First-principles data

Compound & Space group & Functional & Result \\
\hline
Cs$_4$CrGeBr$_{12}$ & R$\bar{3}$m & PBEsol+DMFT & largest persistent d-electron local moment in the paramagnet 2.804 Bohr magnetons; largest instantaneous d-shell magnetic moment 3.095 Bohr magnetons \\
CsNa$_3$Hg$_4$F$_{12}$ (cesium sodium mercury fluoride) & Im$\bar{3}$ & DFT-HSE06 & calculated lowest direct bandgap 2.96 eV; calculated E$_{gap}$ with SO coupling 2.81 eV; calculated smallest direct gap including spin–orbit coupling (SOC) 2.81 eV \\